Calculated properties

r2SCAN meta-GGA predicts that Li5NCl2 (R-3m) has an elastic stiffness constant C11 of 89.2 GPa, an elastic stiffness constant C12 of 24.6 GPa, an elastic stiffness constant C13 of 15.4 GPa, an elastic stiffness constant C33 of 75.7 GPa, an elastic stiffness constant C44 of 25.8 GPa and an elastic stiffness constant C14 of -0.9 GPa.
r2SCAN meta-GGA predicts that Ag2LaBa (Pmn21) has an elastic stiffness constant C44 of 11.9 GPa, an elastic stiffness constant C55 of 13.8 GPa and an elastic stiffness constant C66 of 13.9 GPa.
r2SCAN meta-GGA predicts that SnIn4Ca3 (Cmcm) has an elastic stiffness constant C44 of 24.8 GPa, an elastic stiffness constant C55 of 25.4 GPa and an elastic stiffness constant C66 of 18.6 GPa.
r2SCAN meta-GGA predicts that SnTi4SiC2 (P-6m2) has an elastic stiffness constant C11 of 297 GPa, an elastic stiffness constant C12 of 79.7 GPa, an elastic stiffness constant C13 of 92.5 GPa, an elastic stiffness constant C33 of 306 GPa and an elastic stiffness constant C44 of 121 GPa.